| Compound | Symmetry | System | Functional | Isotropic average of the lattice thermal conductivity κl at 300 K from MLP-based BTE calculations [W/(m·K)] | κL along the highest-κL direction (BTE, MLIP, 300 K) [W/(m·K)] | Lattice thermal conductivity along the least conductive direction at 300 K (BTE, machine-learned potential) [W/(m·K)] | Ratio of κL along the most conductive direction to that along the least conductive at 300 K (Boltzmann transport, ML interatomic potential) | Isotropic average of κl at 300 K in the absence of isotopic disorder (MLFF-based Boltzmann transport calculation) [W/(m·K)] | Average fractional linewidth Γ/ω at T = 300 K from the phonon BTE with an ML potential [%] |
|---|---|---|---|---|---|---|---|---|---|
| CdInPS | P3m1 | temperature: 300 | Boltzmann equation in PET-MAD, on a structure that the potential relaxed and DFT didn't | 18.00 | 18.12 | 17.74 | 1.02 | 18.55 | 0.69 |